melilite-type Ba$_{2}$ZnGe$_{2}$OS$_{6}$; an optimally tuned hybrid (PBE-based, with a spin-orbit correction); theoretical E$_{g}$^dir − E$_{g}$ (optimally tuned hybrid) 0.00 eV
BeCdSi$_{2}$P$_{4}$ (#82); an optimally tuned hybrid (PBE-based, with a spin-orbit correction); theoretical E$_{g}$^dir − E$_{g}$ (optimally tuned hybrid) 0.03 eV
RbZnHTe (#11); an optimally tuned hybrid (PBE-based, with a spin-orbit correction); theoretical E$_{g}$^dir − E$_{g}$ (optimally tuned hybrid) 0.00 eV
Rb2AgNbS4 (Fddd); an optimally tuned hybrid (PBE-based, with a spin-orbit correction); theoretical E$_{g}$^dir − E$_{g}$ (optimally tuned hybrid) 0.03 eV
SrAu$_{2}$SnS$_{4}$ (#23); an optimally tuned hybrid (PBE-based, with a spin-orbit correction); theoretical E$_{g}$^dir − E$_{g}$ (optimally tuned hybrid) 0.50 eV